{"compound": "La2Cu2Al", "space_group": "No. 15", "method": "r2SCAN", "abs(CQ) for Cu [MHz]": 36.6, "max. NQR freq. (Cu) [MHz]": 18.5, "electric field gradient Vzz at Al [×10²¹ V/m²]": 0.53, "(Vxx − Vyy)/Vzz at the Al site": 0.33, "abs(CQ) for Al [MHz]": 1.87, "max. NQR freq. (Al) [MHz]": 0.551}